Calculated properties

Task: estimate the DFT (PBEsol) result for Rb2KTeH (space group #123).
Answer: unit-cell volume 162.7 Å³ and number of atoms in the cell 5

Q: What does DFT (r2SCAN) give for LiNiInSn intermetallic (space group #216)?
A: The unit-cell volume (Z = 4) is 265.0 Å³ and the volume per atom is 16.56 Å³.

Q: What does PET-OMat-S (machine-learned potential) give for CaLaPdGa intermetallic (space group #216)?
A: The unit-cell volume (16 atoms) is 396.3 Å³.

Task: estimate the BEEF-vdW result for Zr5VAu2 intermetallic (space group #115) (remark: not the ground state).
Answer: unit-cell volume (Z = 1) 161.8 Å³

Q: What does vdW-DF-C09 give for Pd4AuIn intermetallic (space group #12)?
A: The unit-cell volume (Z = 2) is 189.0 Å³ and the volume per atom is 15.75 Å³.

Q: What does DFT (r2SCAN) give for Ag8SF6 (space group #148)?
A: The unit-cell volume (hexagonal axes, Z = 3) is 716.4 Å³ and the volume per atom is 15.92 Å³.

Q: What does DFT (r2SCAN) give for the vanadium cobalt boride VCoB4 (space group #160)?
A: The unit-cell volume (hexagonal axes) is 141.8 Å³ and the number of atoms in the cell is 18.

Q: What does revPBE give for double perovskite La2MgTiO6?
A: The unit-cell volume is 255.4 Å³, the number of atoms in the cell is 20 and the volume per atom is 12.77 Å³.

Task: estimate the DFT (r2SCAN) result for LuMnNi3Rh intermetallic (space group #160).
Answer: unit-cell volume (hexagonal axes, Z = 3) 252.5 Å³

Q: What does DFT (r2SCAN) give for Ta5Ni intermetallic (space group #10)?
A: The unit-cell volume (6 atoms) is 100.7 Å³.

Task: estimate the DFT (LDA) result for the cadmium tin oxide CdSnO2 (space group #129).
Answer: unit-cell volume (Z = 2) 121.6 Å³

Q: What does DFT (r2SCAN) give for Pt5Zn2 intermetallic (space group #72)?
A: The unit-cell volume (Z = 4) is 423.9 Å³.

Q: What does r²SCAN+rVV10 give for the lead technetium chloride PbTcCl6 (space group #12)?
A: The unit-cell volume (16 atoms) is 451.0 Å³ and the volume per atom is 28.19 Å³.

Q: What does DFT (r2SCAN) give for the magnesium copper antimonide MgCuSb (space group #194)?
A: The unit-cell volume is 122.5 Å³ and the number of formula units Z is 2.

Task: estimate the DFT (r2SCAN) result for Cu4SnBi intermetallic (space group #216).
Answer: unit-cell volume 389.0 Å³ and number of atoms in the cell 24

Task: estimate the r²SCAN+rVV10 result for the titanium tin telluride TiSnTe4 (space group #36).
Answer: unit-cell volume (24 atoms) 730.7 Å³ and volume per atom 30.45 Å³